* molybdenum tungsten sulfide MoWS6 in No. 103: rVV10 (remark: doubtful: the cell and its end members may not have kept one structure) alloy formation enthalpy from the P4/ncc parent compounds WS3 and MoS3 -0.098 meV/atom